α-Pt₂Si(100)/cubic NbRuSb(100) junction | r2SCAN+rVV10 (remark: this method failed a lab check: work of separation) | work of separation: 2.69 J/m²
P63/mmc Mg(0001) on P63/mmc Zr(0001), fit 3 | r2SCAN+rVV10 | work of separation: 2.55 J/m² | shortest distance across: 3.21 Å | contact potential: -0.516 eV
I41/amd Sn(101) on Pm-3n Mo3Si(111) | r2SCAN+rVV10 | work of separation: 3.15 J/m² | shortest distance across: 2.74 Å | contact potential: 0.104 eV
Fm-3m Ir(100) on Pm-3m BaZrO3(100), fit 2 | r2SCAN+rVV10 (remark: this method failed a lab check: work of separation) | work of separation: 1.91 J/m²
Cd(0001) on PbO(001) (litharge structure) | r2SCAN+rVV10 (remark: this method failed a lab check: a work of adhesion's change between two substrates) | work of separation: 0.33 J/m² | work of adhesion (at most twice the metal's surface energy): 0.33 J/m² | contact angle: 106 degrees
hexagonal V₂AlC(0001)/B2 VTc(111) junction | r2SCAN+rVV10 | work of separation: 5.03 J/m² | shortest distance across: 2.26 Å | contact potential: 0.81 eV
cubic RuAl(100)/tetragonal SrAu₂O₄(101) junction | r2SCAN+rVV10 (remark: this method failed a lab check: work of separation) | work of separation: 3.34 J/m²
P63/mmc VP(10-10) on C2/m CuAl(001) | r2SCAN+rVV10 | work of separation: 2.33 J/m² | shortest distance across: 2.34 Å | contact potential: 0.49 eV
cubic SrHg(100)/tetragonal TiAlN₂(001) [rock salt (100)] junction | r2SCAN+rVV10 | work of separation: 1.34 J/m² | shortest distance across: 2.79 Å | contact potential: 2.24 eV
Ca(111) deposited on anti-CdI2-type Nb₂C(01−11) | r2SCAN+rVV10 | work of separation: 1.97 J/m² | work of adhesion (at most twice the metal's surface energy): 1.12 J/m² | contact angle: 0 degrees | spacing: 2.56 Å
I4/mcm Ba3TiS5(001) on Pnnm RuP2(101) | r2SCAN+rVV10 | work of separation: 1.11 J/m² | shortest distance across: 2.12 Å | interface dipole: -1.32 eV
In(101) deposited on B-terminated CuAl2-type W₂B(001) | r2SCAN+rVV10 | work of separation: 1.85 J/m² | work of adhesion (at most twice the metal's surface energy): 1.03 J/m² | contact angle: 0 degrees | spacing: 1.94 Å